We ran r²SCAN on Ba2InF8 [C2/m] and found that its electrons per atom (filled shells, Ba 5p) is 5.9, its band centre from the valence band top (filled shells, Ba 5p) is -8.43 eV, its electrons per atom (filled shells, In 5s) is 0.4, its band centre from the valence band top (filled shells, In 5s) is -4.33 eV, its electrons per atom (filled shells, In 5p) is 0.5 and its band centre from the valence band top (filled shells, In 5p) is -2.99 eV.